Tl2InTi15O12Te6 (Amm2) | r2SCAN meta-GGA | magnetic moment: 0.00 μB/formula unit